HgGeSe in C2/m
functional: r²SCAN with spin–orbit coupling
remark: The undoped crystal's own electrons and holes change the coefficient by 10 μV/K or more up to 10²⁰ per cm³ at 300 K, up to 10²⁰ at 600 K and up to 10²⁰ at 900 K, and the second set's often at heavier doping and lower temperature too. Those values, of which some even have their sign reversed, hang on the overlap, and on giving electrons and holes the same relaxation time. r2SCAN can close a real gap. HSE06 gives these bands no gap
undoped electrical conductivity over relaxation time at 300 K: 63 ×10¹⁸ per Ω m s
undoped electrical conductivity over relaxation time at 600 K: 64 ×10¹⁸ per Ω m s
undoped electrical conductivity over relaxation time at 900 K: 67 ×10¹⁸ per Ω m s